According to DFT-r2SCAN, BaCo6S8 [R-3] has a ΔEf of -0.65 eV atom⁻¹.
According to DFT-r2SCAN, Ga2In2Sc5 [Cmce] has a ΔEf of -0.55 eV atom⁻¹.
According to DFT-r2SCAN, GaLa3O6 [Cmc21] has a ΔEf of -3.34 eV atom⁻¹.
At the DFT-r2SCAN level, Mg2Ge2P3As [Amm2] (P1 order with 50% unlike pairs) shows a ΔEf of -0.27 eV atom⁻¹.